First-principles data

EuCd2As2 in No. 164
functional: the free ion's multiplets
theoretical free-ion effective moment per f ion at room temperature: 7.9 Bohr magnetons

EuBiGeO6 in No. 149
functional: the free ion's multiplets
theoretical free-ion effective moment per f ion at room temperature: 3.1 Bohr magnetons

Sr2EuTaO6 in R-3
functional: the free ion's multiplets
theoretical free-ion effective moment per f ion at room temperature: 3.1 Bohr magnetons

SmMo2Al4 in No. 139
functional: the free ion's multiplets
theoretical free-ion effective moment per f ion at room temperature: 1.6 Bohr magnetons